DFT (LDA) predicts that BaSrNBr (P2/m) (remark: doubtful: it includes the strain energy of another functional's geometry) has an energy relative to the composition-weighted average of Sr₂NBr and Ba₂NBr in their R-3m forms of 34.25 meV atom⁻¹.